Task: estimate the DFT (PBEsol) result for Ag2ZnSnTe3Se (Cm, no. 8).
Answer: volume of the unit cell 475.5 Å³ and number of atoms in the cell 16

Task: estimate the MACE-MPA-0 (machine-learned potential) result for MoIrAl (Imma, no. 74).
Answer: volume of the unit cell 177.5 Å³ and number of formula units Z 4

Q: What does r2SCAN meta-GGA give for NbVSe5 (C2, no. 5)?
A: The volume of the unit cell is 651.3 Å³ and the number of formula units Z is 4.

Task: estimate the SevenNet-0 (machine-learned potential) result for InAlN2 (P3m1, no. 156).
Answer: volume of the unit cell (8 atoms) 105.9 Å³ and volume per atom 13.24 Å³

Q: What does DFT (PBEsol) give for ZrW2B6 (R-3m, no. 166)?
A: The volume of the unit cell (hexagonal axes) is 252.7 Å³ and the number of atoms in the cell is 27.

Q: What does r2SCAN meta-GGA give for ZrTiTa4Mo6 (C2/m, no. 12)?
A: The volume of the unit cell (24 atoms) is 402.3 Å³.

Q: What does r2SCAN meta-GGA give for Sn4Ge3 (C2/m, no. 12)?
A: The volume of the unit cell is 353.6 Å³ and the number of atoms in the cell is 14.

Task: estimate the MACE-MPA-0 (machine-learned potential) result for ZrPt3Ge4 (Pm, no. 6).
Answer: volume of the unit cell (8 atoms) 142.0 Å³ and volume per atom 17.75 Å³

Q: What does HSE12 give for CdAlSbTe (R3m, no. 160)?
A: The volume of the unit cell (hexagonal axes) is 381.0 Å³, the number of atoms in the cell is 12 and the volume per atom is 31.75 Å³.

Q: What does MS2 give for ScSeH (P-6m2, no. 187)?
A: The volume of the unit cell is 41.39 Å³ and the number of atoms in the cell is 3.

Q: What does r2SCAN meta-GGA give for Ti3VCrN5 (R3m, no. 160) (remark: doubtful)?
A: The volume of the unit cell (hexagonal axes, 30 atoms) is 277.9 Å³.

Q: What does r2SCAN meta-GGA give for W3P2 (P-4m2, no. 115)?
A: The volume of the unit cell (Z = 1) is 73.95 Å³.

Q: What does r2SCAN meta-GGA give for Mn7Pd9 (I4/mmm, no. 139)?
A: The volume of the unit cell (Z = 2) is 472.3 Å³.

Q: What does PET-OMat-S (machine-learned potential) give for ScSn3Si4 (Pm-3m, no. 221)?
A: The volume of the unit cell (Z = 1) is 177.0 Å³.

Q: What does r2SCAN meta-GGA give for MgRuRhSb (P4/nmm, no. 129)?
A: The volume of the unit cell (Z = 2) is 123.1 Å³.

Task: estimate the PET-OMAD-S (machine-learned potential) result for MgIn2 (Cmmm).
Answer: volume of the unit cell (Z = 2) 142.6 Å³

Q: What does DFT-LDA give for SrZn2AlGe (I4mm, no. 107)?
A: The volume of the unit cell (10 atoms) is 190.2 Å³ and the volume per atom is 19.02 Å³.

Task: estimate the r2SCAN meta-GGA result for Ca16ScAl23O52 (I-4, no. 82).
Answer: volume of the unit cell 2734 Å³ and number of formula units Z 2

Q: What does DFT (PBE) give for Al2B2N3Sb (Amm2, no. 38)?
A: The volume of the unit cell (16 atoms) is 232.6 Å³.

Task: estimate the r2SCAN meta-GGA result for AgZnInTe3 (Cm, no. 8).
Answer: volume of the unit cell (12 atoms) 385.7 Å³ and volume per atom 32.14 Å³

Task: estimate the r2SCAN meta-GGA result for CdZnTeI2 (Imm2, no. 44).
Answer: volume of the unit cell (10 atoms) 376.0 Å³

Q: What does r2SCAN meta-GGA give for CaCdCu4O6 (P21/m)?
A: The volume of the unit cell is 288.0 Å³ and the number of formula units Z is 2.

Q: What does PET-OMat-S (machine-learned potential) give for Cd2HgS3 (P-4m2, no. 115)?
A: The volume of the unit cell is 317.0 Å³ and the number of atoms in the cell is 12.

Q: What does r2SCAN meta-GGA give for Co5Al (P-62m)?
A: The volume of the unit cell (6 atoms) is 66.36 Å³.

Task: estimate the PET-MAD-S 1.6 (machine-learned potential) result for TaGe (F-43m).
Answer: volume of the unit cell (Z = 4) 196.4 Å³

Q: What does DFT (PBEsol) give for GeSnO3 (Pm-3m, no. 221)?
A: The volume of the unit cell is 63.96 Å³, the number of atoms in the cell is 5 and the volume per atom is 12.79 Å³.

Task: estimate the r2SCAN meta-GGA result for MnNi5 (Cmmm).
Answer: volume of the unit cell 131.5 Å³ and number of atoms in the cell 12

Q: What does DFT-LDA give for BaYO2Cl (P4mm)?
A: The volume of the unit cell (Z = 1) is 108.3 Å³.

Q: What does r2SCAN meta-GGA give for VNi (P4/mmm, no. 123)?
A: The volume of the unit cell is 23.14 Å³, the number of atoms in the cell is 2 and the volume per atom is 11.57 Å³.

Q: What does PET-OMat-S (machine-learned potential) give for Ga5As4Sb (I-4m2, no. 119)?
A: The volume of the unit cell is 500.5 Å³ and the number of atoms in the cell is 20.

Q: What does r2SCAN meta-GGA give for ScInS2 (C2/c, no. 15)?
A: The volume of the unit cell is 1118 Å³ and the number of atoms in the cell is 48.

Q: What does r2SCAN+rVV10 give for Ca6In2NS (Fm-3m, no. 225)?
A: The volume of the unit cell is 1069 Å³ and the number of formula units Z is 4.